First-principles data

r2SCAN gives triclinic zinc phosphorus trisulfide in P-1 a net magnetic moment per formula unit of 0.00 μB.
r²SCAN+rVV10 predicts that triclinic Mn2GeSe5 in P-1 has a net magnetic moment per formula unit of 7.98 μB.
SCAN gives trigonal RuCoRh in P3m1 (remark: another spin order may be lower) a net magnetic moment per formula unit of 2.10 μB.
r²SCAN+rVV10 predicts that La2MgSnO6 in P21/c has a net magnetic moment per formula unit of 0.00 μB.
PBEsol gives hexagonal MgV2B6 in P63/mmc a net magnetic moment per formula unit of 0.00 μB.
PBE+U gives orthorhombic Na2MgNiF7 in Imma a net magnetic moment per formula unit of 0.00 μB.
r²SCAN+rVV10 gives rhombohedral RbBr7 in R-3m a net magnetic moment per formula unit of 0.00 μB.
r2SCAN predicts that trigonal CoCuAl3 in P-3m1 has a net magnetic moment per formula unit of 0.00 μB.